At the DFT (r2SCAN) level, Y5Mg3 [P4/mmm] shows an antiferromagnetic transition temperature of 95 K, a magnetic transition temperature (MFA) of 248 K, a θ_CW of 233 K and an energy span of the magnon dispersion of 493 meV.
At the r²SCAN+U level, Co2O(PO4) [C2/c, monoclinic] shows an antiferromagnetic transition temperature of 297 K, a magnetic transition temperature (MFA) of 645 K, a θ_CW of -456 K, an energy span of the magnon dispersion of 104 meV, a maximum magnon velocity v_max of 27 km s⁻¹ and a slowest magnon speed of 9.6 km s⁻¹.
According to r²SCAN+U, SrMnF4 [I41/a, tetragonal] has an antiferromagnetic transition temperature of 2.2 K, a magnetic transition temperature (MFA) of 3.4 K, a θ_CW of -3.7 K, an energy span of the magnon dispersion of 0.38 meV, a maximum magnon velocity v_max of 0.17 km s⁻¹ and a slowest magnon speed of 0.11 km s⁻¹.
At the DFT (r2SCAN) level, FeSbO2F2 [C2/c, monoclinic] shows an antiferromagnetic transition temperature of 234 K and a slowest magnon speed of 8.0 km s⁻¹.